DFT results

| Compound | Space group | System | Theory | Remark | Result |
|---|---|---|---|---|---|
| K3AgH4 | No. 44 | - | WC | doubtful | hole eff. mass (directional harmonic avg.) 1.375 mₑ |
| Cd4Hg2SeTe5 | No. 8 | at 2 GPa | DFT-HSE06 | - | theoretical VBM–CBM gap 1.0 eV |
| Sr5Si3 | No. 140 | - | r²SCAN + spin-orbit coupling | The undoped crystal's own electrons and holes change the coefficient by 10 μV/K or more up to 10²¹ per cm³ at 300 K, up to 10²¹ at 600 K and up to 10²¹ at 900 K, and the second set's often at heavier doping and lower temperature too. Those values hang on the overlap, and on giving electrons and holes the same relaxation time. r2SCAN can close a real gap. HSE06 gives these bands no gap | undoped a-axis Seebeck coefficient at 300 K 14 μV/K; undoped a-axis Seebeck coefficient at 600 K 14 μV/K; undoped a-axis Seebeck coefficient at 900 K 4 μV/K; undoped c-axis Seebeck coefficient at 300 K -37 μV/K; undoped c-axis Seebeck coefficient at 600 K -44 μV/K; undoped c-axis Seebeck coefficient at 900 K -37 μV/K |
| W(110) bonded to ZrSi(210) | - | - | r²SCAN+rVV10 | - | W_sep 4.12 J m⁻²; W_adh (upper limit 2 × metal surface energy) 4.12 J m⁻²; wetting angle θ 87 °; equilibrium interface separation deq 1.90 Å |
| AuBi | No. 225 | - | r²SCAN+rVV10 | - | total DOS at the Fermi energy calculated with SOC 0.49 per eV per atom |
| CaAl2Se4 | Cccm | holes | r²SCAN + spin-orbit coupling | - | Seebeck coefficient S at T = 300 K and doping concentration 1e+18 cm⁻³ 582 μV/K; Seebeck coefficient S at T = 300 K and doping concentration 1e+19 cm⁻³ 386 μV/K; Seebeck coefficient S at T = 300 K and doping concentration 1e+20 cm⁻³ 204 μV/K; Seebeck coefficient S at T = 300 K and doping concentration 1e+21 cm⁻³ 66 μV/K |
| MnFe2Ge2 | No. 51 | - | r²SCAN+DMFT at 600 K with a fixed double counting, paramagnetic | - | charge gap of the paramagnetic DMFT solution 0.0 eV; largest single-axis instantaneous local moment from dynamical mean-field theory 3.28 μ_B; largest PM-state long-lived site magnetic moment along one axis calculated with DMFT 2.99 μ_B |
| Ti2Ru3RhAl2 | Pmm2 | neutral Ru vacancy (next to 2 Al and 6 Ti), 32-atom cell, from the pure elements | DFT-HSE06 | doubtful: it includes the strain energy of another functional's geometry | defect formation enthalpy ΔHf 3.4 eV |
| CdZn5S4Se2 | No. 6 | bromine-on-selenium substitution (site 1 of 2), 1/4 substitution | DFT-r2SCAN | - | theoretical max. energy gap near EF 1.907 eV; theoretical energy gap between occupied and unoccupied states 0.000 eV |
| BaBePH | P3m1 | (11-20) surface, 13.9 Å film | DFT-r2SCAN | - | surface ionization potential 3.7 eV |
| Sr2Pd4ZnIn3 | No. 115 | - | DFT-r2SCAN | - | electronic density of states at the Fermi level N(EF) 0.46 per eV per atom |
| CeNpAsO | P21 | - | r²SCAN+rVV10 | - | size of the O NMR quadrupolar coupling CQ 0.467 MHz; highest zero-field quadrupole resonance frequency of the O nuclei 0.126 MHz |